Computed values

[r²SCAN+rVV10] Cs2MoSe4 (space group Pnma): electron DOS effective mass = 1.2 mₑ, effective DOS Nc (T = 300 K) = 3.3e+19 cm⁻³, energy distance from the lowest conduction band to the next = 0.06 eV, hole effective mass mp* = 1.6 mₑ, effective hole mass for density of states calculations = 2.4 mₑ, effective density of states for holes at T = 300 K = 9.5e+19 cm⁻³
[r²SCAN] Rb2Pu3ZrO12 (space group Cm): electron DOS effective mass = 6.8 mₑ, effective DOS Nc (T = 300 K) = 4.5e+20 cm⁻³, gap to the next-higher conduction band in the same spin channel = 0.02 eV, energy separation to the opposite-spin conduction band minimum = 0.76 eV, hole effective mass mp* = 8.2 mₑ, effective hole mass for density of states calculations = 6.2 mₑ
[r²SCAN+rVV10] C₁₈H₁₇ClO₂S (space group #2): electron DOS effective mass = 15 mₑ, effective DOS Nc (T = 300 K) = 1.5e+21 cm⁻³, energy distance from the lowest conduction band to the next = 0.00 eV, hole effective mass mp* = 13 mₑ, effective hole mass for density of states calculations = 10 mₑ, effective density of states for holes at T = 300 K = 8.4e+20 cm⁻³
[r²SCAN+rVV10] Na₂CeI₆ (space group #148): electron DOS effective mass = 36 mₑ, effective DOS Nc (T = 300 K) = 5.5e+21 cm⁻³, energy distance from the lowest conduction band to the next = 0.15 eV, hole effective mass mp* = 2.4 mₑ, effective hole mass for density of states calculations = 3.3 mₑ, effective density of states for holes at T = 300 K = 1.5e+20 cm⁻³
[r²SCAN+rVV10] RbCuRuCl₆ (space group #5): electron DOS effective mass = 7.9 mₑ, effective DOS Nc (T = 300 K) = 5.6e+20 cm⁻³, gap to the next-higher conduction band in the same spin channel = 0.11 eV, energy separation to the opposite-spin conduction band minimum = 1.54 eV, hole effective mass mp* = 7.9 mₑ, effective hole mass for density of states calculations = 8.6 mₑ
[r²SCAN] GdYS₃ (space group #62): electron DOS effective mass = 0.43 mₑ, effective DOS Nc (T = 300 K) = 7.1e+18 cm⁻³, gap to the next-higher conduction band in the same spin channel = 0.48 eV, hole effective mass mp* = 0.96 mₑ, effective hole mass for density of states calculations = 2.0 mₑ, effective density of states for holes at T = 300 K = 6.9e+19 cm⁻³
[r²SCAN+U] MgCrF₄ (space group #15): electron DOS effective mass = 8.9 mₑ, effective DOS Nc (T = 300 K) = 6.6e+20 cm⁻³, gap to the next-higher conduction band in the same spin channel = 0.00 eV, energy separation to the opposite-spin conduction band minimum = 0.45 eV, hole effective mass mp* = 30 mₑ, effective hole mass for density of states calculations = 12 mₑ
[r²SCAN] SrLa2ZnO5 (space group I4/mcm): electron DOS effective mass = 1.0 mₑ, effective DOS Nc (T = 300 K) = 2.6e+19 cm⁻³, energy distance from the lowest conduction band to the next = 0.75 eV, hole effective mass mp* = 1.6 mₑ, effective hole mass for density of states calculations = 2.6 mₑ, effective density of states for holes at T = 300 K = 1e+20 cm⁻³
[r²SCAN] Ca3B2S6 (space group C2/c): electron DOS effective mass = 3.3 mₑ, effective DOS Nc (T = 300 K) = 1.5e+20 cm⁻³, energy distance from the lowest conduction band to the next = 0.00 eV, hole effective mass mp* = 1.3 mₑ, effective hole mass for density of states calculations = 4.0 mₑ, effective density of states for holes at T = 300 K = 2e+20 cm⁻³
[r²SCAN] Na₃LiTeO₅ (space group #2): electron DOS effective mass = 0.50 mₑ, effective DOS Nc (T = 300 K) = 8.7e+18 cm⁻³, energy distance from the lowest conduction band to the next = 1.53 eV, hole effective mass mp* = 9.6 mₑ, effective hole mass for density of states calculations = 16 mₑ, effective density of states for holes at T = 300 K = 1.6e+21 cm⁻³
[r²SCAN] SrGaTaO₅ (space group #15): electron DOS effective mass = 0.84 mₑ, effective DOS Nc (T = 300 K) = 1.9e+19 cm⁻³, energy distance from the lowest conduction band to the next = 0.30 eV, hole effective mass mp* = 3.1 mₑ, effective hole mass for density of states calculations = 5.5 mₑ, effective density of states for holes at T = 300 K = 3.2e+20 cm⁻³
[r²SCAN] SrFeIO6 (space group P312): electron DOS effective mass = 3.0 mₑ, effective DOS Nc (T = 300 K) = 1.3e+20 cm⁻³, gap to the next-higher conduction band in the same spin channel = 0.30 eV, hole effective mass mp* = 15 mₑ, effective hole mass for density of states calculations = 19 mₑ, effective density of states for holes at T = 300 K = 2e+21 cm⁻³
[r²SCAN+rVV10] BaAgI₃ (space group #12): electron DOS effective mass = 0.61 mₑ, effective DOS Nc (T = 300 K) = 1.2e+19 cm⁻³, energy distance from the lowest conduction band to the next = 0.00 eV, hole effective mass mp* = 0.87 mₑ, effective hole mass for density of states calculations = 1.1 mₑ, effective density of states for holes at T = 300 K = 3.1e+19 cm⁻³
[r²SCAN+rVV10] CH₈N₃O₃P (space group #4): electron DOS effective mass = 4.9 mₑ, effective DOS Nc (T = 300 K) = 2.7e+20 cm⁻³, energy distance from the lowest conduction band to the next = 0.08 eV, hole effective mass mp* = 11 mₑ, effective hole mass for density of states calculations = 15 mₑ, effective density of states for holes at T = 300 K = 1.5e+21 cm⁻³
[r²SCAN+rVV10] C8H14O4 (space group P21/c): electron DOS effective mass = 8.9 mₑ, effective DOS Nc (T = 300 K) = 6.7e+20 cm⁻³, energy distance from the lowest conduction band to the next = 0.00 eV, hole effective mass mp* = 3.6 mₑ, effective hole mass for density of states calculations = 14 mₑ, effective density of states for holes at T = 300 K = 1.3e+21 cm⁻³
[r²SCAN+U] LiMnPO4 (space group Pnma): electron DOS effective mass = 0.54 mₑ, effective DOS Nc (T = 300 K) = 1e+19 cm⁻³, gap to the next-higher conduction band in the same spin channel = 0.64 eV, hole effective mass mp* = 6.4 mₑ, effective hole mass for density of states calculations = 8.6 mₑ, effective density of states for holes at T = 300 K = 6.3e+20 cm⁻³
[r²SCAN] NdTa₇O₁₉ (space group #188): electron DOS effective mass = 6.7 mₑ, effective DOS Nc (T = 300 K) = 4.3e+20 cm⁻³, energy distance from the lowest conduction band to the next = 0.00 eV, hole effective mass mp* = 10 mₑ, effective hole mass for density of states calculations = 9.6 mₑ, effective density of states for holes at T = 300 K = 7.4e+20 cm⁻³
[r²SCAN] AgHg₂AsO₄ (space group #55): electron DOS effective mass = 0.30 mₑ, effective DOS Nc (T = 300 K) = 4e+18 cm⁻³, energy distance from the lowest conduction band to the next = 1.73 eV, hole effective mass mp* = 0.84 mₑ, effective hole mass for density of states calculations = 0.92 mₑ, effective density of states for holes at T = 300 K = 2.2e+19 cm⁻³
[r²SCAN+rVV10] CsTe₄ (space group #14): electron DOS effective mass = 1.3 mₑ, effective DOS Nc (T = 300 K) = 3.7e+19 cm⁻³, energy distance from the lowest conduction band to the next = 0.01 eV, hole effective mass mp* = 0.31 mₑ, effective hole mass for density of states calculations = 0.51 mₑ, effective density of states for holes at T = 300 K = 9.2e+18 cm⁻³
[r²SCAN+rVV10] C₁₃H₁₁NO₃S (space group #2): electron DOS effective mass = 5.8 mₑ, effective DOS Nc (T = 300 K) = 3.5e+20 cm⁻³, energy distance from the lowest conduction band to the next = 0.00 eV, hole effective mass mp* = 5.1 mₑ, effective hole mass for density of states calculations = 3.6 mₑ, effective density of states for holes at T = 300 K = 1.7e+20 cm⁻³
[r²SCAN] Pm(SeO₃)F (space group #11): electron DOS effective mass = 2.8 mₑ, effective DOS Nc (T = 300 K) = 1.2e+20 cm⁻³, energy distance from the lowest conduction band to the next = 0.72 eV, hole effective mass mp* = 2.2 mₑ, effective hole mass for density of states calculations = 3.6 mₑ, effective density of states for holes at T = 300 K = 1.7e+20 cm⁻³
[r²SCAN+rVV10] KYGeS₃ (space group #11): electron DOS effective mass = 1.6 mₑ, effective DOS Nc (T = 300 K) = 5.2e+19 cm⁻³, energy distance from the lowest conduction band to the next = 0.70 eV, hole effective mass mp* = 0.98 mₑ, effective hole mass for density of states calculations = 3.5 mₑ, effective density of states for holes at T = 300 K = 1.6e+20 cm⁻³
[r²SCAN] BaLa₄Cu₅O₁₂ (space group #83): electron DOS effective mass = 1.2 mₑ, effective DOS Nc (T = 300 K) = 3.1e+19 cm⁻³, gap to the next-higher conduction band in the same spin channel = 0.37 eV, hole effective mass mp* = 1.1 mₑ, effective hole mass for density of states calculations = 4.6 mₑ, effective density of states for holes at T = 300 K = 2.5e+20 cm⁻³
[r²SCAN] Ba₂Mg₁₂Sn₇ (space group #147): electron DOS effective mass = 1.4 mₑ, effective DOS Nc (T = 300 K) = 4.1e+19 cm⁻³, energy distance from the lowest conduction band to the next = 0.19 eV, hole effective mass mp* = 0.30 mₑ, effective hole mass for density of states calculations = 0.38 mₑ, effective density of states for holes at T = 300 K = 5.9e+18 cm⁻³